Calculated properties

[r²SCAN] LaCuZn (P6̄m2, No. 187): 11 component of the elastic stiffness tensor in Voigt notation = 97.9 GPa, 12 component of the elastic stiffness tensor in Voigt notation = 71.5 GPa, 13 component of the elastic stiffness tensor in Voigt notation = 50.2 GPa, 33 component of the elastic stiffness tensor in Voigt notation = 56.3 GPa, 44 component of the elastic stiffness tensor in Voigt notation = 13.7 GPa
[r²SCAN] PbNb₃S₆ (P6₃/mcm, No. 193): 11 component of the elastic stiffness tensor in Voigt notation = 164 GPa, 12 component of the elastic stiffness tensor in Voigt notation = 47.1 GPa, 13 component of the elastic stiffness tensor in Voigt notation = 26.4 GPa, 33 component of the elastic stiffness tensor in Voigt notation = 106 GPa, 44 component of the elastic stiffness tensor in Voigt notation = 28.1 GPa
[r2SCAN+U and HSE06] Mg₂CoF₆ (R3, No. 146): 11 component of the elastic stiffness tensor in Voigt notation = 112 GPa, 12 component of the elastic stiffness tensor in Voigt notation = 44.8 GPa, 13 component of the elastic stiffness tensor in Voigt notation = 44.2 GPa, 33 component of the elastic stiffness tensor in Voigt notation = 112 GPa, 44 component of the elastic stiffness tensor in Voigt notation = 39.3 GPa, 14 component of the elastic stiffness tensor in Voigt notation = -4.3 GPa
[r2SCAN+U] MnCr₂RuO₈ (Cmmm, No. 65): 44 component of the elastic stiffness tensor in Voigt notation = 134 GPa, 55 component of the elastic stiffness tensor in Voigt notation = 124 GPa, 66 component of the elastic stiffness tensor in Voigt notation = 37.4 GPa
[r²SCAN] Pd₆AuIn₈ (R3̄, No. 148): 11 component of the elastic stiffness tensor in Voigt notation = 151 GPa, 12 component of the elastic stiffness tensor in Voigt notation = 86.4 GPa, 13 component of the elastic stiffness tensor in Voigt notation = 77.1 GPa, 33 component of the elastic stiffness tensor in Voigt notation = 192 GPa, 44 component of the elastic stiffness tensor in Voigt notation = 35.1 GPa, 14 component of the elastic stiffness tensor in Voigt notation = -0.5 GPa
[r²SCAN] KSi₂P₃ (C2/c, No. 15): 44 component of the elastic stiffness tensor in Voigt notation = 22.0 GPa, 55 component of the elastic stiffness tensor in Voigt notation = 22.0 GPa, 66 component of the elastic stiffness tensor in Voigt notation = 64.3 GPa, 15 component of the elastic stiffness tensor in Voigt notation = 0.0 GPa, 25 component of the elastic stiffness tensor in Voigt notation = 0.0 GPa, 35 component of the elastic stiffness tensor in Voigt notation = 0.0 GPa
[r2SCAN+U] CrSn₂O₅ (P1̄, No. 2): 11 component of the elastic stiffness tensor in Voigt notation = 235 GPa, 12 component of the elastic stiffness tensor in Voigt notation = 158 GPa, 13 component of the elastic stiffness tensor in Voigt notation = 92.5 GPa, 22 component of the elastic stiffness tensor in Voigt notation = 240 GPa, 23 component of the elastic stiffness tensor in Voigt notation = 121 GPa, 33 component of the elastic stiffness tensor in Voigt notation = 229 GPa
[r²SCAN] Ag9Ge2O8I (C2/m): 46 component of the elastic stiffness tensor in Voigt notation = -4.6 GPa
[r²SCAN] CaRh₃ZnSi (P6̄m2, No. 187): 11 component of the elastic stiffness tensor in Voigt notation = 182 GPa, 12 component of the elastic stiffness tensor in Voigt notation = 102 GPa, 13 component of the elastic stiffness tensor in Voigt notation = 128 GPa, 33 component of the elastic stiffness tensor in Voigt notation = 258 GPa, 44 component of the elastic stiffness tensor in Voigt notation = 73.8 GPa
[r2SCAN+rVV10 and r2SCAN] TeSe₅ (C2, No. 5): 44 component of the elastic stiffness tensor in Voigt notation = 25.0 GPa, 55 component of the elastic stiffness tensor in Voigt notation = 23.7 GPa, 66 component of the elastic stiffness tensor in Voigt notation = 8.8 GPa, 15 component of the elastic stiffness tensor in Voigt notation = 7.5 GPa, 25 component of the elastic stiffness tensor in Voigt notation = -8.6 GPa, 35 component of the elastic stiffness tensor in Voigt notation = 0.9 GPa
[r²SCAN] MnV₂Te₄ (C2/m, No. 12): 46 component of the elastic stiffness tensor in Voigt notation = 1.2 GPa
[r2SCAN+U] La₂MnFeO₆ (P1̄, No. 2): 45 component of the elastic stiffness tensor in Voigt notation = -11.7 GPa, 46 component of the elastic stiffness tensor in Voigt notation = 1.5 GPa, 56 component of the elastic stiffness tensor in Voigt notation = 1.6 GPa
[r2SCAN+U] Ni₃Ti₂Te₃O₁₆ (Cm, No. 8): 46 component of the elastic stiffness tensor in Voigt notation = 4.8 GPa
[r²SCAN] La₃Ga₂ (C2/c, No. 15): 44 component of the elastic stiffness tensor in Voigt notation = 26.0 GPa, 55 component of the elastic stiffness tensor in Voigt notation = 22.4 GPa, 66 component of the elastic stiffness tensor in Voigt notation = 28.5 GPa, 15 component of the elastic stiffness tensor in Voigt notation = -8.3 GPa, 25 component of the elastic stiffness tensor in Voigt notation = 10.6 GPa, 35 component of the elastic stiffness tensor in Voigt notation = 2.1 GPa
[r²SCAN] Mg3In2Sn (P4/mmm): 11 component of the elastic stiffness tensor in Voigt notation = 78.4 GPa, 12 component of the elastic stiffness tensor in Voigt notation = 35.2 GPa, 13 component of the elastic stiffness tensor in Voigt notation = 30.4 GPa, 33 component of the elastic stiffness tensor in Voigt notation = 87.5 GPa, 44 component of the elastic stiffness tensor in Voigt notation = 14.2 GPa, 66 component of the elastic stiffness tensor in Voigt notation = 17.7 GPa
[r2SCAN+U] MnP2O6 (C2/c): 44 component of the elastic stiffness tensor in Voigt notation = 42.2 GPa, 55 component of the elastic stiffness tensor in Voigt notation = 34.5 GPa, 66 component of the elastic stiffness tensor in Voigt notation = 40.4 GPa, 15 component of the elastic stiffness tensor in Voigt notation = 4.1 GPa, 25 component of the elastic stiffness tensor in Voigt notation = -1.4 GPa, 35 component of the elastic stiffness tensor in Voigt notation = -28.7 GPa